Calculations on TlMoBr5 (space group P-1) with HSE06 yield a calculated minimum vertical gap between the valence and conduction bands of 1.06 eV.